DFT results

Cu5AuGa2 (space group I4/mmm, No. 139) by r2SCAN meta-GGA => volume of the conventional unit cell (16 atoms) 209.0 Å³
InAgO (space group Cmme) by DFT (PBE) => volume of the conventional unit cell 246.6 Å³, number of formula units Z 4
Fe3NiO (space group Pm-3m) by DFT-LDA => volume of the conventional unit cell 50.41 Å³, number of formula units Z 1, volume per atom 10.08 Å³
Fr2SbAs2 (space group C2/m, No. 12) by r2SCAN meta-GGA => volume of the conventional unit cell 912.6 Å³, number of formula units Z 4, volume per atom 45.63 Å³